At the LDA+SOC level, Zr3Ir6Fe2Co (C2/m) (remark: doubtful: it includes the strain energy of another functional's geometry) shows an E_mix (ref. ZrIr₂Co and ZrIr₂Fe, both P4/mmm) of 0.851 meV/atom.